First-principles data

Compound, Space group, Functional, Result
Sr2HfO4, P42/ncm, r²SCAN shifted to the HSE06 gap, "photon energy at which the direct absorption coefficient reaches 1 μm⁻¹ 5.86 eV; theoretical offset of the absorption onset above the band gap 0.45 eV; photon energy at which the direct absorption coefficient reaches 10 μm⁻¹ 6.33 eV; optical absorption coefficient for vertical transitions at a wavelength of 589 nm 0.00 per μm; ideal solar cell efficiency η (thickness L = 0.5 μm, direct absorption) 0.0 %"
Ba5P9, No. 43, r²SCAN+rVV10, compression modulus 44 GPa